Computed values

Within DFT (r2SCAN), TaRbAs2 (space group R-3m) is found to have a bulk modulus of 54 GPa.
Within DFT (r2SCAN), Be2TiO4 (space group P21212) is found to have a magnetic moment of 0.00 μB per atom.
Within DFT (LDA), rock-salt CaS (space group Fm-3m) (under biaxial strain of +0.8% in the (111) plane) is found to have an energy relative to the unstrained cell of 1.077 meV/atom and a mean in-plane stress, positive in tension of 0.974 GPa.
NaTiO5P (space group Cc) was studied in DFT (r2SCAN), where its density equals 3.35 g/cm³, its energy above competing phases equals -16 meV/atom and its cohesive energy equals 5.73 eV/atom.
Within optB86b-vdW, YLu3TeSe5 (space group Cm) is found to have a density of 6.73 g/cm³ and an energy above competing phases of 5 meV/atom.
PbBaTeO6 (space group P312) was studied in DFT (r2SCAN), where its density equals 6.29 g/cm³, its energy above competing phases equals -27 meV/atom and its cohesive energy equals 4.33 eV/atom.
Within DFT (r2SCAN), PdAl2 (space group Fm-3m) is found to have a width of the clear window above the lowest plasmon of 0.00 eV, a width of the hyperbolic range of photon energy of 0.00 eV, a chroma C* of 37, a lightness L* of 94, a redness a* of -10 and a yellowness b* of 35.
Within PET-OMat-S+D3(BJ) (machine-learned potential), Sb4S3SeTe2 (space group Pm) (remark: without LO-TO splitting) is found to have a highest zone-center phonon of 254 cm⁻¹.